Q: What does r²SCAN+D4 give for beta-gallium germanium telluride?
A: The interlayer slip barrier per unit area is 1.21 meV/Å².

Q: What does r2SCAN give for ScHfNiSi$_2$ (C2/m, #12)?
A: The interband part of Im ε(ω) at a photon energy of 0.5 eV is 37, the interband part of Im ε(ω) at a photon energy of 0.75 eV is 35, the interband part of Im ε(ω) at a photon energy of 1 eV is 31, the interband part of Im ε(ω) at a photon energy of 1.25 eV is 24, the interband part of Im ε(ω) at a photon energy of 1.5 eV is 19 and the interband part of Im ε(ω) at a photon energy of 2 eV is 19.

Task: estimate the LC-ωPBE result for antifluorite lithium telluride (Fm$\bar{3}$m, #225) (-0.5% equibiaxial strain in (001)) (remark: without LO-TO splitting).
Answer: maximum zone-center phonon frequency (no LO-TO splitting) 326 1/cm

Q: What does rVV10 give for Ag2ZrCl6 (R-3) (+2% biaxial strain in the (0001) plane)?
A: The wavenumber of the lowest-lying optical phonon at the Brillouin zone centre (negative if imaginary) is 22.73 1/cm.

Task: estimate the r2SCAN result for Li$_2$NiAl$_8$ (P4/mmm, #123).
Answer: interband part of Im ε(ω) at a photon energy of 0.5 eV 107, interband part of Im ε(ω) at a photon energy of 0.75 eV 58, interband part of Im ε(ω) at a photon energy of 1 eV 53, interband part of Im ε(ω) at a photon energy of 1.25 eV 50, interband part of Im ε(ω) at a photon energy of 1.5 eV 45 and interband part of Im ε(ω) at a photon energy of 2 eV 30

Q: What does r2SCAN give for BaHo$_2$PdO$_5$ (P4/mbm, #127)?
A: The square root of the per-axis mean-square displacement (MSD) of Ba at 0 K is 0.036 angstrom, the square root of the per-axis mean-square displacement (MSD) of Ho at 0 K is 0.030 angstrom, the square root of the per-axis mean-square displacement (MSD) of Pd at 0 K is 0.031 angstrom and the square root of the per-axis mean-square displacement (MSD) of O at 0 K is 0.059 angstrom.

Task: estimate the r2SCAN result for HfRuSn (P-62m).
Answer: DOS at E$_F$ with SOC 0.30 per eV per atom

Q: What does TPSS give for Pt$_2$CuAl (P2/m, #10)?
A: The calculated E$_{gap}$ is 0.00 eV.

Task: estimate the HSE06 with spin–orbit coupling result for holes in Ba2NBr (R-3m).
Answer: thermoelectric power (TEP) at 600 K with doping of 1e+18 per cubic centimetre 773 μV K⁻¹, thermoelectric power (TEP) at 600 K with doping of 1e+19 per cubic centimetre 575 μV K⁻¹, thermoelectric power (TEP) at 600 K with doping of 1e+20 per cubic centimetre 377 μV K⁻¹ and thermoelectric power (TEP) at 600 K with doping of 1e+21 per cubic centimetre 186 μV K⁻¹

Task: estimate the r²SCAN with spin–orbit coupling result for LaAsTe (Pnma, #62) (remark: The undoped crystal's own electrons and holes change the coefficient by 10 μV/K or more up to 10¹⁸ per cm³ at 300 K, up to 10¹⁹ at 600 K and up to 10²⁰ at 900 K, and the second set's often at heavier doping and lower temperature too. Those values hang on the gap, and on giving electrons and holes the same relaxation time. r2SCAN usually makes a gap too narrow. HSE06 gives these bands a gap of 0.39 eV).
Answer: Seebeck coefficient S of the undoped material at room temperature -59 μV K⁻¹, Seebeck coefficient S of the undoped material at 600 K -18 μV K⁻¹ and Seebeck coefficient S of the undoped material at 900 K -5 μV K⁻¹

Q: What does r²SCAN+rVV10 give for Ba(110)/Si-terminated CoSi(111) (remark: this method failed its lab check)?
A: The ideal work of separation is 2.48 J/m2, the work of adhesion W$_{ad}$ (at most 2γ_metal) is 0.80 J/m2 and the angle of contact is 0 degrees.

Task: estimate the r²SCAN+U result for NiAu$_2$GaO$_6$ (C2/c, #15) (600 K).
Answer: frequency at which the normalised accumulated lattice thermal conductivity for 100 nm crystallites reaches 50% 73 1/cm and frequency at which the normalised accumulated lattice thermal conductivity for 100 nm crystallites reaches 90% 160 1/cm